Formula  Space group  Theory  Result
EuYAl₆(BO₃)₈  C2  r2SCAN  conduction-band effective mass along a 18 mₑ
BaDy₂NiO₅  Immm  r2SCAN+U  me* along c 0.56 mₑ; conduction-band effective mass along a 0.93 mₑ; me*[010] 0.97 mₑ
NiMn3O8  R-3m  r2SCAN+U+rVV10  electron eff. mass (ab plane) 1.1 mₑ; me* along c 1.6 mₑ
Rb₆H₄Se  Cmcm  r2SCAN+rVV10  conduction-band effective mass along a 1.1 mₑ; me*[010] 1.4 mₑ; me* along c 1.7 mₑ
Na2BeO2  P21/c  r2SCAN  electron effective mass me* at 25° to [101] 0.48 mₑ; me*[010] 0.49 mₑ; electron effective mass me* at 5° to [101̄] 0.57 mₑ
Ba(BF4)(PF6)  P-62m  r2SCAN  electron eff. mass (ab plane) 0.69 mₑ; me* along c 0.60 mₑ
TlGaTe₂  I4/mcm  r2SCAN+rVV10  electron eff. mass (ab plane) 0.21 mₑ; me* along c 0.16 mₑ
RbIF6  R-3  r2SCAN  electron eff. mass (ab plane) 3.8 mₑ; me* along c 3.7 mₑ
C17H18O4S  P21  r2SCAN+rVV10  conduction-band effective mass along a 4.5 mₑ; me*[010] 8.5 mₑ
SrYAgTeSe₂  Cmcm  r2SCAN+rVV10  conduction-band effective mass along a 0.37 mₑ; me* along c 1.3 mₑ; me*[010] 2.2 mₑ
Tl₃Sc₂SbS₆  C2/m  r2SCAN  me*[010] 0.27 mₑ; electron effective mass at 6° from the a axis 0.30 mₑ; effective electron mass at 6° to the ab-plane normal 0.32 mₑ
DyHoMgS₄  Imma  r2SCAN  conduction-band effective mass along a 0.46 mₑ; me* along c 0.47 mₑ; me*[010] 0.47 mₑ
TlSrI₃  Cmcm  r2SCAN+rVV10  conduction-band effective mass along a 0.40 mₑ; me* along c 0.68 mₑ; me*[010] 0.71 mₑ
LiTlFe₂Cl₈  C2/m  r2SCAN+U+rVV10  electron effective mass at 5° from the a axis 33 mₑ; me*[010] 41 mₑ
GdOBr  P4/nmm  r2SCAN+rVV10  electron eff. mass (ab plane) 2.5 mₑ
Li₂PbPaCl₈  P1̄  r2SCAN+rVV10  electron effective mass me* at 12° to [011̄] 25 mₑ; electron effective mass m* along a direction tilted 15° from the reciprocal axis a* 46 mₑ
MgCd₂S₃  Cmc2₁  r2SCAN  me* along c 0.22 mₑ; me*[010] 0.23 mₑ; conduction-band effective mass along a 0.24 mₑ
C₂₄H₁₈Cl₂N₄O₂  P1̄  r2SCAN+rVV10  electron effective mass at 11° from the normal to the ac plane 0.90 mₑ; electron effective mass at 9° from the a axis 4.7 mₑ
FeIn₂Te₄  I4̄  r2SCAN+rVV10  electron eff. mass (ab plane) 1.6 mₑ; me* along c 1.1 mₑ
Li₂FeSnO₄  C2/c  r2SCAN+U  electron effective mass m* along a direction tilted 13° from the reciprocal axis a* 0.42 mₑ; me*[010] 0.46 mₑ; electron m* at 13° relative to the c axis 0.53 mₑ
C₁₄H₂₂N₈O₁₂  P1̄  r2SCAN+rVV10  electron effective mass m* along a direction tilted 18° from the reciprocal axis a* 6.0 mₑ; effective mass of electrons at an angle of 10° to the crystallographic b axis 15 mₑ; effective electron mass at 10° to the ab-plane normal 32 mₑ
C₇H₄N₂O₂Se  P2₁  r2SCAN+rVV10  me*[010] 7.3 mₑ; conduction-band effective mass along a 11 mₑ
Sb2OSeS  C2/m  r2SCAN+rVV10  conduction-band effective mass along a 0.13 mₑ; me*[010] 2.0 mₑ; effective electron mass along c* 2.9 mₑ
TlBF₄  Pnma  r2SCAN  me*[010] 0.68 mₑ; me* along c 0.73 mₑ; conduction-band effective mass along a 1.0 mₑ